First-principles data

DD-RSH-CAM predicts that Na2LiScCl6 (R3) has a calculated largest gap near EF of 8.190 eV and a calculated HOMO-LUMO energy gap ΔEHL of 8.190 eV.

r2SCAN+rVV10 with HSE06 band edges gives a Pt (110)/RuIn₃ (101) stack (remark: this method failed a lab check: a barrier's change between two metals on one substrate) a Schottky barrier to the conduction band of 0.251 eV and a Schottky barrier to the valence band of 0.308 eV.

DFT (r2SCAN) gives YCuSi₂ (Cmcm) an energy above the convex hull of competing phases of 52 meV/atom, a crystal binding energy relative to isolated atoms of 4.95 eV atom⁻¹ and a D(EF) of 0.17 per eV per atom.

DFT (r2SCAN) gives α-praseodymium metaborate(010) surface (outermost layer 2 B, subsurface 2 O) an outward displacement of the outermost B atoms relative to the slab centre of -0.39 Å.

PET-OMAD-S (machine-learned potential) gives AuPt (P6̄m2) a softest optical mode frequency at q = 0 (negative if unstable) of 118.4 cm-1.

r2SCAN+U gives Ra₃Fe₂CmO₉ (P3̄m1) a DOS effective mass md* of the conduction band of 2.6 m0, an effective density of states for electrons at room temperature of 1e+20 per cm³, a spacing of the two lowest conduction bands in the spin channel of the CBM of 0.87 eV, a mh* of 3.0 m0, a mdh* of 11 m0 and an effective density of states in the valence band at room temperature of 9e+20 per cm³.

DFT (r2SCAN) gives HfNbCAs (P-6m2) a magnitude of e²qQ/h at the Nb site of 13.5 MHz, a highest Nb NQR frequency of 2.25 MHz and a principal component of the electric field gradient at the carbon site of 0.01 ×10²¹ V/m².

DFT (r2SCAN) gives CaMg₂H₆ (P4/mmm) ((110) biaxial strain, ε = +1.6%) a unit-cell parameter a of 3.698 Å, a c of 7.912 Å, a density ρ of 1.454 g/cm³, an avg. NN distance rNN of 1.972 Å, a min. H–1NN distance of 1.830 Å and a distance from hydrogen to the furthest atom in its first coordination sphere of 2.125 Å.

r2SCAN+rVV10 predicts that a self-trapped hole (STH) in tetradymite (Bi₂Te₂S) (R3̄m) (remark: no self-trapped carrier was found) has a self-trapping energy of 0.00 eV.

r2SCAN+rVV10 gives Rb₆BaCl₈ (Fm3̄m) a principal component of the electric field gradient at the rubidium site of 0.89 ×10²¹ V/m², a η of the EFG at Rb of 0.69, a magnitude of e²qQ/h at the Rb site of 2.87 MHz, a highest Rb NQR frequency of 1.54 MHz and a principal component of the electric field gradient at the barium site of 0.00 ×10²¹ V/m².

DFT (r2SCAN) predicts that Ca₃Au₇Ga₄ (C2/m) has a mean Ca Bader volume of 13.6 Å3, a mean Au Bader volume of 24.8 Å3 and a mean Ga Bader volume of 16.0 Å3.

DFT (r2SCAN) predicts that ordered Ga₀.₂Al₀.₈P(100) surface (Imm2) (outermost layer GaAl₄P₅, subsurface GaAl₄P₅, from the bulk band edges) has a surface electron affinity of 3.96 eV.

DFT (r2SCAN) predicts that BaAg₄Al₄ (P4₂/nmc) has a principal component of the electric field gradient at the aluminum site of 0.85 ×10²¹ V/m², a η of the EFG at Al of 0.11, a magnitude of e²qQ/h at the Al site of 3.01 MHz and a highest Al NQR frequency of 0.900 MHz.

r2SCAN+rVV10 predicts that C₁₂H₁₀BrCuN₆ (P1̄) has a nearest-neighbour bond length d(N–H) of 1.02 Å, a nearest-neighbour bond length d(C–H) of 1.08 Å, a nearest-neighbour bond length d(C–N) of 1.32 Å, a closest C–C contact distance of 1.39 Å, a nearest-neighbour bond length d(Cu–N) of 1.96 Å and a nearest-neighbour bond length d(H–Br) of 2.25 Å.

DFT (r2SCAN) gives Y₂Pt₉Cu (P4/mmm) a ρ × λ (worst axis) of 21.6 ×10⁻¹⁶ Ω m².

DFT (r2SCAN) gives RbCaRu₂O₈ (P3̄m1) a μ0M of 0.15 T and an electron spin polarisation at εF of 100 %.

r2SCAN+rVV10 predicts that Rb2KPbBr6 (P21/c) has a calculated smallest direct gap of 0.30 eV and a calculated Eg (with SOC) of 0.28 eV.

DFT (r2SCAN) gives CaPd₅Ge₂ (Immm) a shear elastic modulus of 43.6 GPa, a Young's modulus E of 117 GPa, a Poisson ratio (ν) of 0.34, a density ρ of 8.61 g/cm³, a K of 120 GPa and a universal anisotropic index of 0.56.

PBE0 predicts that Zr2SnC MAX phase (P63/mmc) has a unit-cell parameter a of 3.349 Å and a c of 14.675 Å. In experiments on it, a = 3.358, c = 14.57 Å (211 MAX phase).

DFT (r2SCAN) predicts that Rh at the Sn position in ilmenite cadmium metastannate (R3̄) (1/8 substitution) (remark: doubtful: the run may have ended in a false, metastable or unconverged electronic or spin state) has a highest spin magnetic moment among all atomic sites of 0.546 Bohr magnetons.

HSE06 with spin–orbit coupling gives stannum indium sulfide (In₄SnS₈) (R3m) an a-axis Seebeck coefficient αa (undoped, T = 900 K) of -585 μV K⁻¹ and a Seebeck coefficient Sc of the undoped material at 900 K of -540 μV K⁻¹.

DFT (r2SCAN) gives ullmannite-type IrSbS(110) surface (outermost layer S, subsurface Ir) a calculated E_gap at the surface of 0.28 eV.

r2SCAN with spin–orbit coupling predicts that conduction electrons in SrAg₂SnSe₂S₂ (C2) (remark: The undoped crystal's own electrons and holes change the coefficient by 10 μV/K or more up to 10¹⁸ per cm³ at 600 K and up to 10¹⁹ at 900 K, and the second set's often at heavier doping and lower temperature too. Those values hang on the gap, and on giving electrons and holes the same relaxation time. r2SCAN usually makes a gap too narrow. HSE06 gives these bands a gap of 0.83 eV) has a S (600 K, doping 1e+18 cm⁻³) of -307 μV K⁻¹, a S (600 K, doping 1e+19 cm⁻³) of -237 μV K⁻¹, a S (600 K, doping 1e+20 cm⁻³) of -88 μV K⁻¹ and a S (600 K, doping 1e+21 cm⁻³) of -66 μV K⁻¹.

r2SCAN+rVV10 with HSE06 band edges predicts that F at the Te position in NaPrTe₂ (Fd3̄m) (under the most favorable growth conditions for the defect) has a formation energy with the Fermi level at midgap of 0.43 eV.